DFT results

Within rev-vdW-DF2, AuBr [C2/m] (on the lattice of AuI) is found to have a frequency of the lowest Γ-point optical mode (negative values denote imaginary frequencies) of 52.36 cm^-1.

Within r2SCAN meta-GGA, SrZn3Ga [I4mm] is found to have a frequency of the lowest Γ-point optical mode (negative values denote imaginary frequencies) of 64.95 cm^-1.

Within HSE06+D3, CdI2-type VI2 [P-3m1] (+3% uniaxial strain along [1-100], other dimensions held) is found to have a frequency of the lowest Γ-point optical mode (negative values denote imaginary frequencies) of 84.69 cm^-1.

Within DFT (PBEsol), orthorhombic GaAl₄N₅ [Imm2, no. 44] (uniaxial strain ∥ [100]: +0.5%) is found to have a frequency of the lowest Γ-point optical mode (negative values denote imaginary frequencies) of 155.8 cm^-1, an average lattice thermal conductivity at 300 K of 102.1 W m⁻¹ K⁻¹ and a direction-averaged lattice contribution to the thermal conductivity at 300 K with every element isotopically pure of 105.3 W m⁻¹ K⁻¹.

MoZn2Al [P4/mmm] (+3% shear strain between [100] and [001]) was studied in DFT-LDA, where its frequency of the lowest Γ-point optical mode (negative values denote imaginary frequencies) equals 166.4 cm^-1.

Within DFT (PBEsol), orthorhombic Cu₂CdHfSe₂Te₂ [Fmm2, no. 42] (under biaxial strain of -0.5% in the (001) plane) is found to have a frequency of the lowest Γ-point optical mode (negative values denote imaginary frequencies) of 34.38 cm^-1.

Within MACE-MPA-0 (machine-learned potential), Cd4Hg2S4TeSe [P1] is found to have a frequency of the lowest Γ-point optical mode (negative values denote imaginary frequencies) of 26.80 cm^-1.

Within DFT (PBEsol), tetragonal WNbGeSi₃ [P4/mmm, no. 123] is found to have a frequency of the lowest Γ-point optical mode (negative values denote imaginary frequencies) of 88.17 cm^-1, an ab-plane electron-phonon resistivity at 300 K of 12.98 μΩ cm, a phonon-limited resistivity along the c axis at 300 K of 43.97 μΩ cm, a λ of 0.187 and an average distance an electron travels between collisions at 300 K of 13.61 nm.

Within r2SCAN meta-GGA, orthorhombic Pd₃Zn₂Al [Cmmm, no. 65] (keeping the Cu₃Zn₂Al lattice) is found to have a frequency of the lowest Γ-point optical mode (negative values denote imaginary frequencies) of 71.91 cm^-1.

cubic ZnCd₂ [Fm-3m, no. 225] was studied in PET-OMat-S (machine-learned potential), where its frequency of the lowest Γ-point optical mode (negative values denote imaginary frequencies) equals 85.37 cm^-1.

LiCl2 [P-1] was studied in r2SCAN meta-GGA (remark: doubtful), where its frequency of the lowest Γ-point optical mode (negative values denote imaginary frequencies) equals 38.66 cm^-1, its average ε_∞ equals 2.691 and its directionally averaged long-wavelength refractive index equals 1.640.

Within DFT (PBEsol), TaWGe2Si2 [Cmmm] is found to have a frequency of the lowest Γ-point optical mode (negative values denote imaginary frequencies) of 121.6 cm^-1, a λ of 0.226 and an average distance an electron travels between collisions at 300 K of 14.31 nm.

MgPb2Sn2Se5 [R3m] (on the lattice of MgCd2Sn2Se5) was studied in r2SCAN meta-GGA, where its frequency of the lowest Γ-point optical mode (negative values denote imaginary frequencies) equals 43.93 cm^-1.

Within PET-MAD-S 1.6 (machine-learned potential), cubic AlSb [F-43m, no. 216] (uniaxial strain ∥ [110]: +2%) is found to have a frequency of the lowest Γ-point optical mode (negative values denote imaginary frequencies) of 299.3 cm^-1, an average lattice thermal conductivity at 300 K of 52.80 W m⁻¹ K⁻¹ and a direction-averaged lattice contribution to the thermal conductivity at 300 K with every element isotopically pure of 54.77 W m⁻¹ K⁻¹. Experimentally, unstrained AlSb (cubic, F-43m) has a thermal conductivity of 0.57 W/(cm K) (300 K).

In2Al5Sb4As3 [R3m] (at 2 GPa) was studied in r2SCAN meta-GGA, where its frequency of the lowest Γ-point optical mode (negative values denote imaginary frequencies) equals 27.66 cm^-1.

orthorhombic IrAl₅ [Pmmm, no. 47] was studied in PET-OMAD-S (machine-learned potential), where its frequency of the lowest Γ-point optical mode (negative values denote imaginary frequencies) equals 109.3 cm^-1.